corundum-type rhodium(III) oxide, temperature: 300 / Boltzmann equation in PET-MAD, on a structure that the potential relaxed and DFT didn't / proportion of lattice thermal conductivity due to interband phonon tunnelling at 300 K (Boltzmann transport, machine-learned interatomic potential): 0.35 % / fractional four-phonon scattering rate Γ_4/Γ_tot of heat-carrying phonons at 300 K from the Boltzmann transport equation (BTE) using an ML interatomic potential: 1.9 % / MLIP-BTE mean free path Λ_50 at 50% thermal conductivity accumulation at 300 K: 173.0 nm / a-axis lattice thermal conductivity at 300 K (BTE, machine-learned potential): 63.53 W/(m K) / phononic thermal conductivity κ_ph parallel to the crystallographic b axis at 300 K from the BTE with a machine learning potential (MLP): 63.53 W/(m K) / lattice thermal conductivity along the c axis at 300 K (BTE, MLIP): 59.76 W/(m K)
WSi4O11 [I4], temperature: 300 / Boltzmann equation in PET-MAD, on a structure that the potential relaxed and DFT didn't / proportion of lattice thermal conductivity due to interband phonon tunnelling at 300 K (Boltzmann transport, machine-learned interatomic potential): 38.78 % / fractional four-phonon scattering rate Γ_4/Γ_tot of heat-carrying phonons at 300 K from the Boltzmann transport equation (BTE) using an ML interatomic potential: 22.9 % / MLIP-BTE mean free path Λ_50 at 50% thermal conductivity accumulation at 300 K: 2.7 nm / a-axis lattice thermal conductivity at 300 K (BTE, machine-learned potential): 1.58 W/(m K) / phononic thermal conductivity κ_ph parallel to the crystallographic b axis at 300 K from the BTE with a machine learning potential (MLP): 1.58 W/(m K) / lattice thermal conductivity along the c axis at 300 K (BTE, MLIP): 1.91 W/(m K)
ScAl2TiO6 [R3], temperature: 300, grain: 20 / Boltzmann equation in PET-MAD, on a structure that the potential relaxed and DFT didn't / proportion of lattice thermal conductivity due to interband phonon tunnelling at 300 K (Boltzmann transport, machine-learned interatomic potential): 4.43 % / fractional four-phonon scattering rate Γ_4/Γ_tot of heat-carrying phonons at 300 K from the Boltzmann transport equation (BTE) using an ML interatomic potential: 2.6 % / MLIP-BTE mean free path Λ_50 at 50% thermal conductivity accumulation at 300 K: 38.8 nm / a-axis lattice thermal conductivity at 300 K (BTE, machine-learned potential): 11.92 W/(m K) / phononic thermal conductivity κ_ph parallel to the crystallographic b axis at 300 K from the BTE with a machine learning potential (MLP): 11.92 W/(m K) / lattice thermal conductivity along the c axis at 300 K (BTE, MLIP): 10.64 W/(m K)
cubic beryllium telluride [F-43m], temperature: 300 / Boltzmann equation in PET-MAD, on a structure that the potential relaxed and DFT didn't / proportion of lattice thermal conductivity due to interband phonon tunnelling at 300 K (Boltzmann transport, machine-learned interatomic potential): 0.49 % / fractional four-phonon scattering rate Γ_4/Γ_tot of heat-carrying phonons at 300 K from the Boltzmann transport equation (BTE) using an ML interatomic potential: 14.1 % / MLIP-BTE mean free path Λ_50 at 50% thermal conductivity accumulation at 300 K: 169.2 nm / a-axis lattice thermal conductivity at 300 K (BTE, machine-learned potential): 74.89 W/(m K) / phononic thermal conductivity κ_ph parallel to the crystallographic b axis at 300 K from the BTE with a machine learning potential (MLP): 74.89 W/(m K) / lattice thermal conductivity along the c axis at 300 K (BTE, MLIP): 74.89 W/(m K)
tetragonal Ba₃Cu₂Sn₂Se₈ [I-42d], temperature: 300 / Boltzmann equation in PET-MAD, on a structure that the potential relaxed and DFT didn't / proportion of lattice thermal conductivity due to interband phonon tunnelling at 300 K (Boltzmann transport, machine-learned interatomic potential): 74.73 % / fractional four-phonon scattering rate Γ_4/Γ_tot of heat-carrying phonons at 300 K from the Boltzmann transport equation (BTE) using an ML interatomic potential: 17.3 % / MLIP-BTE mean free path Λ_50 at 50% thermal conductivity accumulation at 300 K: 4.3 nm / a-axis lattice thermal conductivity at 300 K (BTE, machine-learned potential): 0.26 W/(m K) / phononic thermal conductivity κ_ph parallel to the crystallographic b axis at 300 K from the BTE with a machine learning potential (MLP): 0.26 W/(m K) / lattice thermal conductivity along the c axis at 300 K (BTE, MLIP): 0.25 W/(m K)
langasite-type Ca₃Al₃NbSi₂O₁₄, temperature: 300 / Boltzmann equation in PET-MAD, on a structure that the potential relaxed and DFT didn't / proportion of lattice thermal conductivity due to interband phonon tunnelling at 300 K (Boltzmann transport, machine-learned interatomic potential): 48.01 % / fractional four-phonon scattering rate Γ_4/Γ_tot of heat-carrying phonons at 300 K from the Boltzmann transport equation (BTE) using an ML interatomic potential: 9.3 % / MLIP-BTE mean free path Λ_50 at 50% thermal conductivity accumulation at 300 K: 1.4 nm / a-axis lattice thermal conductivity at 300 K (BTE, machine-learned potential): 1.52 W/(m K) / phononic thermal conductivity κ_ph parallel to the crystallographic b axis at 300 K from the BTE with a machine learning potential (MLP): 1.52 W/(m K) / lattice thermal conductivity along the c axis at 300 K (BTE, MLIP): 1.79 W/(m K)